RuPt₄ [I4/m, tetragonal] was studied in r2SCAN, where its mean Bader charge (Ru) equals 0.52 e and its mean Bader charge (Pt) equals -0.13 e.

CaTiTeO₆ [P312, trigonal] was studied in r2SCAN, where its mean Bader charge (Ca) equals 1.69 e, its mean Bader charge (Ti) equals 2.36 e, its mean Bader charge (Te) equals 3.45 e and its mean Bader charge (O) equals -1.25 e.